cubic BaSnO3 (space group Pm-3m) was studied in r²SCAN, where its E_hull equals 0.0 meV per atom, its atomization energy per atom equals 5.23 eV per atom, its density equals 7.16 g/cm³ and its formation energy per atom including spin-orbit coupling equals -2.458 eV per atom. Measurements on it find a density of 7.24 g/cm³ (cubic, 298 K).